Simulation summary

r²SCAN gives Y2PdAl (space group P4/mmm) a volume of the conventional unit cell (Z = 1) of 90.56 Å³ and a volume per atom of 22.64 Å³.